Computed values

Q: What does r2SCAN meta-GGA give for a Mg substitutional on Zr paired with a Ta substitutional on Zr in monoclinic zirconia in P21/c, #14 (remark: the host may rearrange around Mg_Zr–Ta_Zr(+1))?
A: The metastable trap level Et − Ev (0/+) is 0.56 eV.

Task: estimate the HSE06 hybrid DFT result for Sc on Hf's site next to Sc on Hf's site in HfO2 in Pca21.
Answer: metastable trap level Et − Ev (-/0) 1.58 eV, metastable trap depth Ec − Et (-/0) 4.50 eV, metastable trap level Et − Ev (2-/-) 1.06 eV and metastable trap depth Ec − Et (2-/-) 5.03 eV

Task: estimate the r2SCAN meta-GGA result for a Li substitutional on Mg paired with a H interstitial defect in magnesium oxide (MgO) in Fm-3m, #225.
Answer: metastable trap level Et − Ev (-/0) 5.49 eV and metastable trap level Et − Ev (2-/-) 4.12 eV

Q: What does r2SCAN meta-GGA give for a S substitutional on O paired with a K interstitial defect in alpha-quartz silica (remark: S_O–K_i(+1) is lower with its parts further apart; the host may rearrange around S_O–K_i(0))?
A: The metastable trap level Et − Ev (0/+) is 6.15 eV.

Q: What does HSE06 hybrid DFT give for a C substitutional on N paired with a Ca substitutional on Al in w-aluminum nitride?
A: The metastable trap level Et − Ev (2+/3+) is 1.06 eV, the metastable trap depth Ec − Et (2+/3+) is 4.54 eV, the metastable trap level Et − Ev (+/2+) is 1.19 eV, the metastable trap depth Ec − Et (+/2+) is 4.41 eV, the metastable trap level Et − Ev (0/+) is 0.49 eV and the metastable trap depth Ec − Et (0/+) is 5.11 eV.

Q: What does r2SCAN meta-GGA give for a N substitutional on O paired with a vacancy on the O sublattice in bixbyite indium oxide in Ia-3, #206?
A: The metastable trap level Et − Ev (2+/3+) is 0.06 eV and the metastable trap level Et − Ev (+/2+) is 0.26 eV.

Task: estimate the HSE06 hybrid DFT result for a F substitutional on O paired with a Sn substitutional on Ga in beta-gallium oxide.
Answer: metastable trap level Et − Ev (+/2+) 4.04 eV, metastable trap depth Ec − Et (+/2+) 0.15 eV, metastable trap level Et − Ev (0/+) 3.55 eV and metastable trap depth Ec − Et (0/+) 0.63 eV

Task: estimate the r2SCAN meta-GGA result for a Si substitutional on Hf paired with interstitial O in HZO (HfZrO4) in Pc, #7 (an ordered alloy).
Answer: metastable trap level Et − Ev (+/2+) 0.33 eV, metastable trap level Et − Ev (0/+) 0.51 eV, metastable trap level Et − Ev (-/0) 1.84 eV and metastable trap level Et − Ev (2-/-) 0.98 eV

Q: What does r2SCAN meta-GGA give for an Al substitutional on Zn paired with a H interstitial defect in zinc blende ZnTe?
A: The metastable trap level Et − Ev (+/2+) is 0.57 eV.

Q: What does HSE06 hybrid DFT give for C on Si's site next to a vacancy of Si in β-Si3N4 in P63/m (remark: the host may rearrange around C_Si–v_Si(-2); C_Si–v_Si can rearrange into a lower defect)?
A: The metastable trap level Et − Ev (3-/2-) is 3.63 eV and the metastable trap depth Ec − Et (3-/2-) is 2.14 eV.

Q: What does HSE06 hybrid DFT give for a vacancy on the Ga sublattice paired with a vacancy on the Sb sublattice in zinc blende gallium antimonide in F-43m, #216?
A: The metastable trap level Et − Ev (-/0) is 0.63 eV, the metastable trap depth Ec − Et (-/0) is 0.13 eV, the metastable trap level Et − Ev (2-/-) is 0.28 eV and the metastable trap depth Ec − Et (2-/-) is 0.47 eV.

Q: What does r2SCAN meta-GGA give for N on O's site next to Nb on Sn's site in rutile SnO2 in P42/mnm (remark: N_O–Nb_Sn(+6) may not be converged; the host may rearrange around N_O–Nb_Sn(+6))?
A: The metastable trap level Et − Ev (5+/6+) is 0.00 eV.

Task: estimate the r2SCAN meta-GGA result for a N substitutional on P paired with a vacancy on the P sublattice in 3C-gallium phosphide (remark: N_P–v_P can rearrange into a lower defect).
Answer: metastable trap level Et − Ev (2+/3+) -0.02 eV, metastable trap level Et − Ev (+/2+) -0.16 eV, metastable trap level Et − Ev (0/+) 0.86 eV, metastable trap level Et − Ev (-/0) 0.79 eV and metastable trap level Et − Ev (2-/-) 1.64 eV

Q: What does HSE06 hybrid DFT give for a B substitutional on Be paired with a vacancy on the O sublattice in wurtzite beryllium oxide in P63mc, #186 (remark: B_Be–v_O(-3) can rearrange into a lower defect; B_Be–v_O can rearrange into a lower defect)?
A: The metastable trap level Et − Ev (3-/2-) is 7.63 eV and the metastable trap depth Ec − Et (3-/2-) is 1.95 eV.

Q: What does HSE06 hybrid DFT give for a Mg substitutional on Sc paired with a H interstitial defect in cubic scandium oxide?
A: The metastable trap level Et − Ev (2-/-) is 2.41 eV and the metastable trap depth Ec − Et (2-/-) is 3.29 eV.

Q: What does HSE06 hybrid DFT give for an As substitutional on Ge paired with a N substitutional on O in rutile germanium dioxide in P42/mnm, #136 (remark: As_Ge–N_O(+6) may not be converged; the host may rearrange around As_Ge–N_O(+6))?
A: The metastable trap level Et − Ev (5+/6+) is 0.15 eV and the metastable trap depth Ec − Et (5+/6+) is 3.59 eV.

Q: What does HSE06 hybrid DFT give for a Hf substitutional on Al paired with a N substitutional on O in corundum (alumina) (remark: Hf_Al–N_O(+4) may not be converged)?
A: The metastable trap level Et − Ev (3+/4+) is 0.48 eV and the metastable trap depth Ec − Et (3+/4+) is 7.63 eV.

Q: What does HSE06 hybrid DFT give for P on Te's site next to a vacancy of Cd in zinc-blende CdTe in F-43m (remark: the host may rearrange around P_Te–v_Cd(+1); the host may rearrange around P_Te–v_Cd(0); P_Te–v_Cd can rearrange into a lower defect)?
A: The metastable trap level Et − Ev (0/+) is 0.82 eV and the metastable trap depth Ec − Et (0/+) is 0.70 eV.

Q: What does HSE06 hybrid DFT give for a substitutional B atom paired with interstitial Si in diamond cubic silicon?
A: The metastable trap level Et − Ev (0/+) is 0.99 eV, the metastable trap depth Ec − Et (0/+) is 0.16 eV, the metastable trap level Et − Ev (-/0) is 0.80 eV and the metastable trap depth Ec − Et (-/0) is 0.34 eV.

Q: What does r2SCAN meta-GGA give for a N substitutional on O paired with a N substitutional on O in hexagonal lanthanum oxide (remark: a level of N_O–N_O may be missing)?
A: The metastable trap level Et − Ev (5+/6+) is 0.17 eV, the metastable trap level Et − Ev (+/2+) is 2.23 eV, the metastable trap level Et − Ev (0/+) is 2.54 eV, the metastable trap level Et − Ev (-/0) is 2.38 eV and the metastable trap level Et − Ev (2-/-) is 1.75 eV.

Task: estimate the r2SCAN meta-GGA result for a Ca substitutional on Y paired with a vacancy on the Y sublattice in cubic yttrium oxide in Ia-3, #206.
Answer: metastable trap level Et − Ev (3-/2-) 1.33 eV

Q: What does r2SCAN meta-GGA give for a Be substitutional on Ga paired with a Mg substitutional on Ga in α-gallium nitride (remark: the host may rearrange around Be_Ga–Mg_Ga(+1))?
A: The metastable trap level Et − Ev (0/+) is -0.74 eV.

Q: What does r2SCAN meta-GGA give for an As substitutional on Si paired with an O interstitial defect in 4H-silicon carbide in P63mc, #186?
A: The metastable trap level Et − Ev (0/+) is 2.49 eV and the metastable trap level Et − Ev (-/0) is 0.89 eV.

Q: What does HSE06 hybrid DFT give for Mg on Ti's site next to a vacancy of O in anatase TiO2 in I41/amd?
A: The metastable trap level Et − Ev (0/+) is 0.84 eV and the metastable trap depth Ec − Et (0/+) is 2.81 eV.

Task: estimate the HSE06 hybrid DFT result for a La substitutional on Ca paired with a H interstitial defect in fluorite calcium fluoride.
Answer: metastable trap level Et − Ev (0/+) 4.73 eV and metastable trap depth Ec − Et (0/+) 4.72 eV

Task: estimate the HSE06 hybrid DFT result for a Li substitutional on Zn paired with a N substitutional on O in wurtzite zinc oxide.
Answer: metastable trap level Et − Ev (0/+) 1.27 eV, metastable trap depth Ec − Et (0/+) 1.27 eV, metastable trap level Et − Ev (-/0) 0.93 eV and metastable trap depth Ec − Et (-/0) 1.60 eV

Task: estimate the r2SCAN meta-GGA result for a F substitutional on O paired with a N substitutional on O in hafnon (hafnium silicate) (remark: the host may rearrange around F_O–N_O(-2)).
Answer: metastable trap level Et − Ev (2-/-) 4.33 eV